At the r²SCAN level, O₄SiTi (space group F4̄3m) shows a cell volume V of 493.3 Å³ and a number of atoms in the cell of 24.
At the r2SCAN+U level, 6H-BaCrO₃ shows a cell volume V of 377.1 Å³, a number of formula units Z of 6 and a volume per atom of 12.57 Å³.
At the PET-OMAD-S+D3(BJ) (machine-learned potential) level, defect chalcopyrite Ga₂Se₄Zn (space group I4̄) shows a unit-cell volume (14 atoms) of 314.4 Å³ and a volume per atom of 22.45 Å³.
According to GGA-PBEsol, LiCd (space group Pm-3m) has a unit-cell volume of 34.49 Å³ and a number of atoms in the cell of 2.